Simulation summary

Cd6SSeTe4 in P3m1 | r2SCAN | cell volume: 390.2 Å³ | number of atoms in the cell: 12 | volume per atom: 32.52 Å³